Calculated properties

Formula  Space group  System  Functional  Remark  Result
NaNbRhIn  F-43m  -  DFT-HSE06  doubtful  electron effective mass 0.22 m_0
Be5Te3Se2  No. 119  -  DFT-r2SCAN  -  calculated density 4.77 g/cc; ΔE vs. competing phases 34 meV per atom; energy of cohesion 3.71 eV per atom
NaPd3Si2  No. 44  -  r2SCAN + spin-orbit coupling  The undoped crystal's own electrons and holes change the coefficient by 10 μV/K or more up to 10²¹ per cm³ at 300 K, up to 10²¹ at 600 K and up to 10²¹ at 900 K, and the second set's often at heavier doping and lower temperature too. Those values, of which some even have their sign reversed, hang on the overlap, and on giving electrons and holes the same relaxation time. HSE06 gives these bands no gap  intrinsic c-axis thermopower at room temperature 0 μV/K; intrinsic c-axis thermopower at 600 K 3 μV/K; intrinsic c-axis thermopower at 900 K 5 μV/K
Tb3CuSnS7  No. 173  vacant Sn site, in the growth environment that most promotes this defect  r2SCAN with HSE06 band edges  -  defect formation energy with E_F halfway between the VBM and CBM 2.98 eV